{"compound": "non-crystalline Si0.73La0.27O0.972N0.596", "method": "HSE", "remark": "a learned potential made the glass", "computed gap with tail states [eV]": 4.305}
{"compound": "glassy Si0.51Al0.49O1.55N0.13", "method": "r²SCAN", "remark": "a learned potential made the glass", "computed gap with tail states [eV]": 3.885}